Calculated properties

MACE-MPA-0 (machine-learned potential) predicts that K2YO6Br (space group Fm-3m) has a unit cell volume of 547.4 Å³ and a number of formula units Z of 4.
r2SCAN meta-GGA gives LaCu3S3 (space group P-31m) a cell volume of 263.2 Å³ and a number of formula units Z of 2.
DFT-LDA predicts that RbKGe2H6 (space group Pm) has a unit cell volume of 154.0 Å³, a number of formula units Z of 1 and a volume per atom of 15.40 Å³.
r2SCAN meta-GGA predicts that CaIrZn2 (space group Cmcm) has a volume of the unit cell of 302.2 Å³, a number of atoms in the cell of 16 and a volume per atom of 18.89 Å³.